RuPt$_{2}$AgAl$_{2}$ (space group P-4m2) | DFT-PBEsol | ab-plane ρ × λ: 14.66 10⁻¹⁶ Ω m² | ρλ product along [001]: 37.74 10⁻¹⁶ Ω m² | isotropic Poisson ratio (VRH): 0.422 | polycrystalline longitudinal sound velocity: 4.295 km s⁻¹ | transverse wave speed c$_{T}$ in a polycrystalline solid: 1.578 km s⁻¹ | θ$_{D}$ from the mean sound velocity: 206.3 K
TaSiP (space group P4/nmm) | DFT-PBEsol | ab-plane ρ × λ: 33.73 10⁻¹⁶ Ω m² | ρλ product along [001]: 31.74 10⁻¹⁶ Ω m² | isotropic Poisson ratio (VRH): 0.254 | polycrystalline longitudinal sound velocity: 6.151 km s⁻¹ | transverse wave speed c$_{T}$ in a polycrystalline solid: 3.533 km s⁻¹ | θ$_{D}$ from the mean sound velocity: 475.7 K